compound & space group & theory & remark & result \\
\hline
SrAg2SiSeS3 & P1 & r2SCAN & signs depend on the cell's orientation & ionic contribution to the clamped EO tensor element r22 1.69 pm/V; ionic contribution to the clamped EO tensor element r11 1.16 pm/V; ionic contribution to the clamped EO tensor element r53 -1.74 pm/V; ionic contribution to the clamped EO tensor element r32 -1.53 pm/V; ionic contribution to the clamped EO tensor element r43 -1.32 pm/V; ionic contribution to the clamped EO tensor element r21 -1.24 pm/V \\
AgPN2 & I-42d & r2SCAN & signs depend on the cell's orientation & ionic contribution to the clamped EO tensor element r41 -0.47 pm/V; ionic contribution to the clamped EO tensor element r63 -0.50 pm/V \\
AgAlO2 & Pna21 & r2SCAN & signs depend on the cell's orientation & ionic contribution to the clamped EO tensor element r33 1.83 pm/V; ionic contribution to the clamped EO tensor element r23 -1.25 pm/V; ionic contribution to the clamped EO tensor element r42 -0.60 pm/V; ionic contribution to the clamped EO tensor element r51 -0.24 pm/V; ionic contribution to the clamped EO tensor element r13 0.20 pm/V \\
MgCdTe2 & Pmn21 & r2SCAN and r2SCAN+rVV10 & signs depend on the cell's orientation & ionic contribution to the clamped EO tensor element r33 -0.53 pm/V; ionic contribution to the clamped EO tensor element r13 0.38 pm/V; ionic contribution to the clamped EO tensor element r51 0.28 pm/V; ionic contribution to the clamped EO tensor element r23 0.26 pm/V; ionic contribution to the clamped EO tensor element r42 0.21 pm/V \\
RbIO3 & R3m & r2SCAN & signs depend on the cell's orientation & ionic contribution to the clamped EO tensor element r33 -3.13 pm/V; ionic contribution to the clamped EO tensor element r51 -2.26 pm/V; ionic contribution to the clamped EO tensor element r13 -1.76 pm/V; ionic contribution to the clamped EO tensor element r22 1.61 pm/V \\
Ti3O3N2 & Cm & r2SCAN & signs depend on the cell's orientation & ionic contribution to the clamped EO tensor element r62 3.78 pm/V; ionic contribution to the clamped EO tensor element r11 3.30 pm/V; ionic contribution to the clamped EO tensor element r33 3.90 pm/V; ionic contribution to the clamped EO tensor element r53 -2.56 pm/V; ionic contribution to the clamped EO tensor element r23 2.82 pm/V; ionic contribution to the clamped EO tensor element r21 1.72 pm/V \\
AsSeS & P21 & r2SCAN and r2SCAN+rVV10 & signs depend on the cell's orientation & ionic contribution to the clamped EO tensor element r22 3.08 pm/V; ionic contribution to the clamped EO tensor element r12 -1.37 pm/V; ionic contribution to the clamped EO tensor element r41 1.03 pm/V; ionic contribution to the clamped EO tensor element r43 -1.11 pm/V; ionic contribution to the clamped EO tensor element r61 -0.11 pm/V; ionic contribution to the clamped EO tensor element r52 -0.17 pm/V \\
NaCaBe2(BO3)2F & Cc & r2SCAN & signs depend on the cell's orientation & ionic contribution to the clamped EO tensor element r42 -0.56 pm/V; ionic contribution to the clamped EO tensor element r13 0.47 pm/V; ionic contribution to the clamped EO tensor element r11 -0.39 pm/V; ionic contribution to the clamped EO tensor element r23 -0.43 pm/V; ionic contribution to the clamped EO tensor element r62 -0.41 pm/V; ionic contribution to the clamped EO tensor element r51 0.26 pm/V \\
GaPO2S2 & C2 & r2SCAN & signs depend on the cell's orientation & ionic contribution to the clamped EO tensor element r61 -1.46 pm/V; ionic contribution to the clamped EO tensor element r32 0.89 pm/V; ionic contribution to the clamped EO tensor element r41 0.93 pm/V; ionic contribution to the clamped EO tensor element r43 0.01 pm/V; ionic contribution to the clamped EO tensor element r12 -0.14 pm/V; ionic contribution to the clamped EO tensor element r22 -0.51 pm/V \\
AgPd(BF4)F2 & P1 & r2SCAN & signs depend on the cell's orientation & ionic contribution to the clamped EO tensor element r22 -12.9 pm/V; ionic contribution to the clamped EO tensor element r42 5.84 pm/V; ionic contribution to the clamped EO tensor element r12 -8.48 pm/V; ionic contribution to the clamped EO tensor element r51 1.50 pm/V; ionic contribution to the clamped EO tensor element r11 0.14 pm/V; ionic contribution to the clamped EO tensor element r62 1.25 pm/V \\
BaAgB3S6 & Cc & r2SCAN & signs depend on the cell's orientation & ionic contribution to the clamped EO tensor element r33 -3.14 pm/V; ionic contribution to the clamped EO tensor element r11 -0.15 pm/V; ionic contribution to the clamped EO tensor element r62 -0.18 pm/V; ionic contribution to the clamped EO tensor element r21 0.01 pm/V; ionic contribution to the clamped EO tensor element r51 0.79 pm/V; ionic contribution to the clamped EO tensor element r23 0.46 pm/V \\